Calculated properties

When CsCl-type cesium auride is calculated with HSE06, the theoretical min. direct gap is 1.82 eV, the theoretical SOC-corrected band gap is 1.14 eV and the theoretical direct gap Eg,dir with spin-orbit coupling included is 1.46 eV. In the lab, CsAu (Pm-3m) shows an optical gap of 2.5 eV (strong excitonic absorption threshold, weaker absorption at lower energies, optical absorption).

We ran r²SCAN+U on BeScAlO4 (Pnma) (no spin) and found that its theoretical min. direct gap is 5.33 eV.

When y-yttrium disilicate is calculated with HSE06, the theoretical min. direct gap is 6.39 eV and the theoretical SOC-corrected band gap is 6.39 eV.

When TaOIBrCl (C2/m, no. 12) is calculated with HSE06, the theoretical min. direct gap is 2.34 eV, the theoretical SOC-corrected band gap is 2.26 eV and the theoretical direct gap Eg,dir with spin-orbit coupling included is 2.26 eV.

We ran r²SCAN+rVV10 on Fr2Hg3Ge2S8 (P-1, no. 2) and found that its theoretical min. direct gap is 2.28 eV, its theoretical SOC-corrected band gap is 2.26 eV and its theoretical direct gap Eg,dir with spin-orbit coupling included is 2.28 eV.

When Ca2MgSbO6 (P2_1/c, no. 14) is calculated with HSE06, the theoretical min. direct gap is 0.29 eV.

When PdTe2Cl6 (P-1) is calculated with HSE06, the theoretical min. direct gap is 2.66 eV and the theoretical SOC-corrected band gap is 2.03 eV.

We ran HSE06 on Rb2CoPd2S4 (C2/m, no. 12) and found that its theoretical min. direct gap is 2.15 eV, its ρ is 4.24 g cm⁻³ and its E_hull (compound itself excluded from the hull) is 58 meV atom⁻¹.

We ran r²SCAN+U on AgMnSbO4F2 (P21/c) and found that its theoretical min. direct gap is 1.47 eV.

When delta-yttrium sulfide is calculated with r2SCAN, the theoretical min. direct gap is 1.87 eV. Measurements on it find a band gap of 2.58 eV (monoclinic).

We ran HSE06 on Na3Ni2PdO6 (C2/m, no. 12) and found that its theoretical min. direct gap is 0.44 eV.

We ran HSE06 on Nb2F13 (P-1, no. 2) and found that its theoretical min. direct gap is 3.06 eV.

We ran HSE06 on Ba7Fe7F34 (C2/m, no. 12) and found that its theoretical min. direct gap is 1.69 eV.

We ran HSE06 on MnCl2·2H2O (C2/m) and found that its theoretical min. direct gap is 5.37 eV.

We ran HSE06 on KPuTiO5 (C2/c, no. 15) and found that its theoretical min. direct gap is 2.51 eV.

When Sr3Br5Cl (P2/m, no. 10) is calculated with HSE06, the theoretical min. direct gap is 5.64 eV and the theoretical SOC-corrected band gap is 5.58 eV.